Compound; Symmetry; Theory; Result
rhombohedral LaPSeY; No. 160; r2SCAN+rVV10; "absorptive part of the interband relative permittivity at 3 eV 5.7; absorptive part of the interband relative permittivity at 5 eV 8.8"
rhombohedral GeSe4Si3Y8; No. 166; r²SCAN; "absorptive part of the interband relative permittivity at 0.5 eV 14; absorptive part of the interband relative permittivity at 0.75 eV 13; absorptive part of the interband relative permittivity at 1 eV 13; absorptive part of the interband relative permittivity at 1.25 eV 13; absorptive part of the interband relative permittivity at 1.5 eV 13; absorptive part of the interband relative permittivity at 2 eV 9.9"
hexagonal Ni2Y; No. 191; r²SCAN; "absorptive part of the interband relative permittivity at 0.5 eV 46; absorptive part of the interband relative permittivity at 0.75 eV 35; absorptive part of the interband relative permittivity at 1 eV 34; absorptive part of the interband relative permittivity at 1.25 eV 26; absorptive part of the interband relative permittivity at 1.5 eV 27; absorptive part of the interband relative permittivity at 2 eV 28"
hexagonal Pd6SSn2; No. 189; r²SCAN; "absorptive part of the interband relative permittivity at 0.5 eV 85; absorptive part of the interband relative permittivity at 0.75 eV 54; absorptive part of the interband relative permittivity at 1 eV 45; absorptive part of the interband relative permittivity at 1.25 eV 33; absorptive part of the interband relative permittivity at 1.5 eV 28; absorptive part of the interband relative permittivity at 2 eV 16"
hexagonal Al3Ge2Mg3Rh; No. 189; r²SCAN; "absorptive part of the interband relative permittivity at 3 eV 22; absorptive part of the interband relative permittivity at 5 eV 8.2"
tetragonal AcOPRh; No. 129; r²SCAN; "absorptive part of the interband relative permittivity at 3 eV 6.9; absorptive part of the interband relative permittivity at 5 eV 5.4"
orthorhombic InPd2Sn; No. 74; r²SCAN; "absorptive part of the interband relative permittivity at 3 eV 13; absorptive part of the interband relative permittivity at 5 eV 6.6"
hexagonal Sb2Ti6Zn; No. 189; r²SCAN; "absorptive part of the interband relative permittivity at 3 eV 14; absorptive part of the interband relative permittivity at 5 eV 8.1"
hexagonal IrMgSiZn; No. 187; r²SCAN; "absorptive part of the interband relative permittivity at 0.5 eV 6.4; absorptive part of the interband relative permittivity at 0.75 eV 9.5; absorptive part of the interband relative permittivity at 1 eV 6.0; absorptive part of the interband relative permittivity at 1.25 eV 6.8; absorptive part of the interband relative permittivity at 1.5 eV 15; absorptive part of the interband relative permittivity at 2 eV 12"
AuSn2Se; R-3m; r2SCAN+rVV10; "absorptive part of the interband relative permittivity at 0.5 eV 52; absorptive part of the interband relative permittivity at 0.75 eV 45; absorptive part of the interband relative permittivity at 1 eV 43; absorptive part of the interband relative permittivity at 1.25 eV 33; absorptive part of the interband relative permittivity at 1.5 eV 33; absorptive part of the interband relative permittivity at 2 eV 26"
Y4GaAsS2; P2/m; r²SCAN; "absorptive part of the interband relative permittivity at 0.5 eV 26; absorptive part of the interband relative permittivity at 0.75 eV 28; absorptive part of the interband relative permittivity at 1 eV 21; absorptive part of the interband relative permittivity at 1.25 eV 15; absorptive part of the interband relative permittivity at 1.5 eV 11; absorptive part of the interband relative permittivity at 2 eV 8.7"
CaW2Si2C; P4/mmm; r²SCAN; "absorptive part of the interband relative permittivity at 0.5 eV 22; absorptive part of the interband relative permittivity at 0.75 eV 20; absorptive part of the interband relative permittivity at 1 eV 21; absorptive part of the interband relative permittivity at 1.25 eV 21; absorptive part of the interband relative permittivity at 1.5 eV 22; absorptive part of the interband relative permittivity at 2 eV 22"
hexagonal ruthenium; No. 194; r²SCAN; "absorptive part of the interband relative permittivity at 3 eV 28; absorptive part of the interband relative permittivity at 5 eV 5.9"
La3Rh3Ga8; Immm; r²SCAN; "absorptive part of the interband relative permittivity at 3 eV 16; absorptive part of the interband relative permittivity at 5 eV 9.6"
monoclinic As2GeSc4Se; No. 10; r²SCAN; "absorptive part of the interband relative permittivity at 0.5 eV 28; absorptive part of the interband relative permittivity at 0.75 eV 15; absorptive part of the interband relative permittivity at 1 eV 16; absorptive part of the interband relative permittivity at 1.25 eV 13; absorptive part of the interband relative permittivity at 1.5 eV 13; absorptive part of the interband relative permittivity at 2 eV 13"
tetragonal Ir4Sc3Ti; No. 123; r²SCAN; "absorptive part of the interband relative permittivity at 0.5 eV 42; absorptive part of the interband relative permittivity at 0.75 eV 34; absorptive part of the interband relative permittivity at 1 eV 31; absorptive part of the interband relative permittivity at 1.25 eV 34; absorptive part of the interband relative permittivity at 1.5 eV 31; absorptive part of the interband relative permittivity at 2 eV 17"